According to evGW0 from r2SCAN, Mg₄Se₃S [#160] has a minimum vertical QP gap in eigenvalue-only self-consistent GW with fixed W (evGW0) of 4.88 eV.